Computed values

Task: estimate the r2SCAN result for Re₂TaSi (Fm-3m).
Answer: modulus of rigidity 118 GPa and E 314 GPa